DFT results

EuK$_2$Nb$_5$O$_{15}$ (Pbam) by r2SCAN → electron mass (along c) 9.5 m_e
O$_6$TeZn$_3$ (C2/c) by r2SCAN → electron mass (along b) 0.26 m_e, electron mass (across that direction) 0.27 m_e
Cl$_4$FInK$_2$ (P4/mmm) by r²SCAN+rVV10 → electron mass (in the ab plane) 0.51 m_e, electron mass (along c) 0.69 m_e
MgMnO$_3$ (Pnma) by r²SCAN+U → electron mass (along b) 0.62 m_e, electron mass (along c) 1.3 m_e, electron mass (along a) 1.7 m_e
C$_6$H$_6$ClN (P2$_1$/c) by r²SCAN+rVV10 → electron mass (along b) 5.2 m_e, electron mass (at 17° from [101]) 5.6 m_e, electron mass (along [10−1]) 29 m_e
Cl$_4$CuK (P2$_1$/c) by r²SCAN+rVV10 → electron mass (at 5° from the normal to the bc plane) 3.5 m_e, electron mass (along b) 12 m_e, electron mass (at 5° from c) 16 m_e
BrClSr (P2$_1$/m) by r²SCAN+rVV10 → electron mass (along b) 0.37 m_e, electron mass (at 16° from c) 0.38 m_e, electron mass (at 16° from the normal to the bc plane) 0.39 m_e
FeRbSSe (Immm) by r²SCAN+rVV10 → electron mass (along a) 2.7 m_e, electron mass (along b) 17 m_e, electron mass (along c) 31 m_e